AlCs3F6 [R-3] was studied in HSE06, where its calculated minimum direct band gap equals 8.62 eV and its calculated E_gap with SO coupling equals 8.56 eV. Within r2SCAN, Y2RhSe [Cmcm] is found to have a shear modulus of elasticity of 37.4 GPa, a Young's modulus (Y) of 98.0 GPa, a Poisson ratio (ν) of 0.31, a density ρ of 6.51 g/cm³, a bulk modulus of 85.8 GPa and a universal elastic anisotropy index of 0.74. Within HSE06, the C_O defect in O6Sc2W [P42/mnm] (site 8j at 0.31 0.31 0.35) (remark: further charges may be stable) is found to have a transition level (3+/4+) above Ev of 2.52 eV, a transition level (3+/4+) below Ec of 1.41 eV, a triple donor level (2+/3+) above Ev of 2.61 eV, a triple donor level (2+/3+) below Ec of 1.32 eV, a transition level (2−/2+) above Ev of 2.76 eV and a transition level (2−/2+) below Ec of 1.17 eV. Within r2SCAN, Sc5Zr [Amm2] is found to have a Vzz at the Zr nucleus of 4.84 ×10²¹ V/m², an electric field gradient asymmetry η at the zirconium nucleus of 0.91, an unsigned quadrupole coupling constant (QCC) of Zr of 20.6 MHz and a highest Zr NQR frequency of 5.52 MHz. CrMn4Co3 [P4/mmm] was studied in r2SCAN, where its volume-normalised absorption cross-section of a small spherical particle in water over 400–700 nm equals 10 μm²/μm³ and its volume-normalised absorption cross-section of a small spherical particle in water over 700–1350 nm equals 5.1 μm²/μm³. Experimentally, O3Y2 (monoclinic, C2/m) has a mean surface energy of 2.78 J/m² (surface enthalpy). Within r2SCAN, a (20-1)-oriented B-type O3Y2 surface is found to have a surface energy of 0.9 J/m2. Measurements on unstrained SZn (zincblende, F-43m) find a band gap of 3.66 eV (300 K). Within r2SCAN, SZn [P63mc] (+3% biaxial strain in the (0001) plane, other dimensions held) is found to have a calculated electronic band gap of 2.4 eV. Mn4MoNb5 [P4/mmm] was studied in r2SCAN, where its bare plasma frequency ωpl equals 4.91 eV, its √⟨v_F²⟩ equals 5.76 ×10⁵ m/s, its ρλ equals 12.8 ×10⁻¹⁶ Ω m², its minimum plasma frequency equals 4.18 eV, its max. plasma freq. equals 5.24 eV and its product of bulk resistivity and mean free path (ρ0λ) along the optimal axis equals 11.3 ×10⁻¹⁶ Ω m².